DFT results

Bi2SSc2Sr2 in I4/mmm, no. 139; r²SCAN+rVV10; sizes of spin moments (with spin-orbit coupling, Sc) 0.34 μB; net spin moment (with spin-orbit coupling) 1.60 μB per formula unit
Rb2CmO3 in C2/m, no. 12; DFT (r2SCAN); sizes of spin moments (with spin-orbit coupling, Cm) 5.66 μB; sizes of spin moments (with spin-orbit coupling, O) 0.13 μB; net spin moment (with spin-orbit coupling) 5.83 μB per formula unit
Ba2CuIrO6 in I4/mmm, no. 139; r²SCAN+U; sizes of spin moments (with spin-orbit coupling, Cu) 0.71 μB; sizes of spin moments (with spin-orbit coupling, Ir) 1.03 μB; sizes of spin moments (with spin-orbit coupling, O) 0.18 μB
BaCm2F8 in C2/m, no. 12; DFT (r2SCAN); sizes of spin moments (with spin-orbit coupling, Cm) 6.26 μB
In2La6Sb in P-62m, no. 189; DFT (r2SCAN); sizes of spin moments (with spin-orbit coupling, La) 0.38 μB; net spin moment (with spin-orbit coupling) 5.03 μB per formula unit
BaSr6Bi3Fe3O16 in I4mm; r²SCAN+U; sizes of spin moments (with spin-orbit coupling, Fe) 3.72 μB
Li7UO6 in R3; r²SCAN+U; sizes of spin moments (with spin-orbit coupling, U) 0.84 μB; net spin moment (with spin-orbit coupling) 0.95 μB per formula unit